Calculated properties

We ran r²SCAN on SrAu4Al in Cmcm, No. 63 and found that its Fermi-level density of states is 0.29 per eV per atom.

We ran r2SCAN+rVV10 on C12H18AgN5O3S in Pmn21, No. 31 and found that its bulk modulus of elasticity is 22.9 GPa.

When SrCa2Ni3Si6 in C2/m, No. 12 is calculated with r²SCAN, the mean separation ⟨d⟩ between strontium and its 20 closest neighbors is 3.494 angstrom and the mean separation ⟨d⟩ between calcium and its 20 closest neighbors is 3.489 angstrom.

When Pnma Ni2Si(101) on P-3m1 CaCd2P2(0001) is calculated with r2SCAN+rVV10 with HSE06 band edges (remark: this method failed a lab check: a barrier's change between two metals on one substrate), the n-type Schottky barrier height is 0.871 eV and the p-type Schottky barrier height is 0.748 eV.

We ran r2SCAN with HSE06 band edges on a vacant N site in Ba4B2ON4 in Cmce, No. 64 (remark: further charges may be stable) and found that its E_ZPL (hole capture, initial charge 0) is 3.17 eV, its Franck–Condon shift for hole capture at charge 0 is 0.85 eV, its average phonon energy ⟨ħω⟩ for hole trapping at a defect of charge 0 is 56 meV, its classical hole capture barrier from the configuration coordinate diagram (initial charge 0) is 1.57 eV, its luminescence peak if a centre of charge 0 captures a hole radiatively is 2.31 eV and its free-to-bound emission linewidth at 300 K (hole capture in charge state 0) is 0.58 eV.

We ran HSE06 on a vacant Bi site in Sr2Bi2O7 in Imma, No. 74 (crystallographic site 4d, (x, y, z) = (0.25, 0.25, 0.75)) and found that its triple donor level (3+/2+) above Ev is 1.61 eV and its triple donor level (3+/2+) below Ec is 0.06 eV.

We ran r²SCAN on SrCrCuAs2 in I-4m2, No. 119 and found that its CIE L* is 63, its a* (CIELAB colour) is 0.00, its CIELAB b* is -4 and its chroma in the CIE L*a*b* colour space is 4.

We ran r²SCAN on La2TiPt3Ge4 in P-4m2, No. 115 and found that its minimum platinum–germanium bond distance d_min is 2.51 angstrom, its minimum titanium–germanium bond distance d_min is 2.61 angstrom and its minimum lanthanum–platinum bond distance d_min is 3.29 angstrom.

We ran MACE-MPA-0 (machine-learned potential) on Pt3Se4 in C2/m, No. 12 and found that its lowest optical-branch frequency at the BZ center (negative for an imaginary mode) is 20.61 cm⁻¹.

When the Hf3C2 (11-20) surface in R-3m, No. 166 (film 8.2 angstroms in thickness) is calculated with r²SCAN, the theoretical bandgap is 0.00 eV.

We ran r2SCAN shifted to the HSE06 gap on K3Ir2O6 in R-3, No. 148 and found that its electronic part of the relative permittivity (εel) is 13.4, its birefringence in the long-wavelength limit is 3.624, its optical birefringence at 589 nm is 0.642, its E_onset (direct absorption, α = 1/μm) is 1.05 eV and its theoretical energy difference ΔE (absorption onset minus band gap) is 0.03 eV.

When Sr2Rh4ZnGa3 in P-4m2, No. 115 is calculated with r²SCAN, the imaginary dielectric function ε2 (interband only) at 0.5 eV is 71, the imaginary dielectric function ε2 (interband only) at 0.75 eV is 51, the imaginary dielectric function ε2 (interband only) at 1 eV is 36, the imaginary dielectric function ε2 (interband only) at 1.25 eV is 27, the imaginary dielectric function ε2 (interband only) at 1.5 eV is 27 and the imaginary dielectric function ε2 (interband only) at 2 eV is 18.

When Li4US4 in C2/m, No. 12 is calculated with r2SCAN shifted to the HSE06 gap, the RI (long-wavelength limit) is 2.08, the electronic part of the relative permittivity (εel) is 4.32, the real part of the complex refractive index at 589 nm is 2.18, the birefringence in the long-wavelength limit is 0.180, the optical birefringence at 589 nm is 0.279 and the E_onset (direct absorption, α = 1/μm) is 3.03 eV.

Experimentally, Bi2Mo2O9 (P21/c) has an optical gap of 2.7 eV (direct transition assumed, diffuse reflectance Tauc plot). We ran r2SCAN+rVV10 on Bi2Mo2O9 in P21/c and found that its theoretical bandgap is 2.90 eV.

When CaY2O4 in Cmcm is calculated with r²SCAN, the elastic stiffness constant C44 is 80.1 GPa, the elastic stiffness constant C55 is 14.2 GPa and the elastic stiffness constant C66 is 55.2 GPa.

When Ca2Ir3PtGe4 in P-4m2, No. 115 is calculated with r²SCAN, the elastic stiffness constant C11 is 167 GPa, the elastic stiffness constant C12 is 129 GPa, the elastic stiffness constant C13 is 125 GPa, the elastic stiffness constant C33 is 209 GPa, the elastic stiffness constant C44 is 48.2 GPa and the elastic stiffness constant C66 is 51.2 GPa.

We ran PET-MAD-S 1.6+D3(BJ) (machine-learned potential) on FrK4Br5 in Immm, No. 71 and found that its formation energy is -2.12 eV per atom.

We ran r2SCAN + SOC on ordered GeTe0.5Se0.5 in R3m, No. 160 (remark: The undoped crystal's own electrons and holes change the coefficient by 10 μV/K or more up to 10¹⁸ per cm³ at 300 K, up to 10¹⁹ at 600 K and up to 10²⁰ at 900 K, and the second set's often at heavier doping and lower temperature too. Those values, of which some even have their sign reversed, hang on the gap, and on giving electrons and holes the same relaxation time. r2SCAN usually makes a gap too narrow. HSE06 gives these bands a gap of 0.30 eV) and found that its thermopower S (undoped, a direction, 300 K) is -33 μV/K, its thermopower S (undoped, a direction, 600 K) is -52 μV/K, its thermopower S (undoped, a direction, 900 K) is -61 μV/K, its thermopower S (undoped, c direction, 300 K) is -243 μV/K, its thermopower S (undoped, c direction, 600 K) is -185 μV/K and its thermopower S (undoped, c direction, 900 K) is -162 μV/K.

We ran PBEsol on La2AgNiSb2 in P-6m2 and found that its c33 is 81.18 GPa, its c44 is 39.35 GPa, its free-carrier plasma energy averaged over all directions is 2.410 eV, its in-plane Drude plasma frequency is 2.650 eV, its intraband plasma energy for polarisation parallel to the c axis is 1.838 eV and its mean ρ0 × λ over crystal directions is 20.20 10⁻¹⁶ Ω m².

We ran r2SCAN+rVV10 on ordered SrTe0.25Se0.75 in P2/c, No. 13 and found that its elastic stiffness constant C46 is 11.4 GPa.

We ran r2SCAN+U on KCuPuBr5 in C2/c, No. 15 and found that its barycentre of the filled part of the Pu 5f band referenced to the valence band edge Ev is -1.43 eV, its Br 4p orbital occupancy per atom is 5.4 and its barycentre of the filled part of the Br 4p band referenced to the valence band edge Ev is -3.13 eV.

When BeCd3S4 in I-42m, No. 121 is calculated with evGW0@PBEsol, the theoretical bandgap is 2.65 eV.

We ran r²SCAN on Sc11Pt4In9 in Cmmm, No. 65 and found that its average QTAIM atomic volume of Sc is 12.2 Å³, its average QTAIM atomic volume of Pt is 27.1 Å³ and its average QTAIM atomic volume of In is 28.9 Å³.

We ran r2SCAN+U on Ba2CuF6 in Cmce (remark: the magnetic order is undecided) and found that its largest atom-resolved magnetic moment is 0.79 Bohr magnetons, its magnetization is 0.09 T and its energy by which FM order is favored over the best competing order is 0.0 meV per magnetic atom.